Computed values

Calculations on CdZn2BeTe4 (P-42m, No. 111) with HSE06 yield a computed E_gap of 2.3 eV.